DFT results

* MgCd5 (space group P-62m): DFT-LDA unit-cell volume (6 atoms) 119.1 Å³, volume per atom 19.85 Å³
* LaLuAl2O6 (space group Imm2): DFT (PBE) unit-cell volume 213.6 Å³, number of atoms in the cell 20
* Ca2CuSb (space group I4/mmm): SevenNet-l3i5+D3(BJ) (machine-learned potential) unit-cell volume (Z = 2) 195.7 Å³
* Mn2Rh5CuSb2 (space group R3m): r2SCAN meta-GGA unit-cell volume (hexagonal axes) 446.1 Å³, number of formula units Z 3
* NbW3 (space group Fm-3m): r2SCAN meta-GGA unit-cell volume (16 atoms) 261.7 Å³, volume per atom 16.36 Å³
* TiWRu3Co3 (space group P-4m2): r2SCAN meta-GGA unit-cell volume 101.8 Å³, number of formula units Z 1
* BiInO3 (space group Cm): HSE06 hybrid DFT unit-cell volume 164.1 Å³, number of formula units Z 2, volume per atom 16.41 Å³
* ordered Sn0.1Si0.4Ge0.5 (space group I-4m2): DFT (PBEsol) unit-cell volume (20 atoms) 455.7 Å³, volume per atom 22.79 Å³